Simulation summary

compound & space group & method & principal EFG component V$_{zz}$ at the Sr site [×10²¹ V/m²] & (V$_{xx}$ − V$_{yy}$)/V$_{zz}$ at the Sr site & absolute value of the nuclear quadrupole coupling constant of strontium [MHz] & frequency of the uppermost Sr NQR line [MHz] & principal EFG component V$_{zz}$ at the Ge site [×10²¹ V/m²] & (V$_{xx}$ − V$_{yy}$)/V$_{zz}$ at the Ge site \\
\hline
monoclinic Br$_6$Ge$_2$Sr & #14 & r²SCAN+rVV10 & -2.08 & 0.48 & 15.4 & 2.51 & -3.32 & 0.12 \\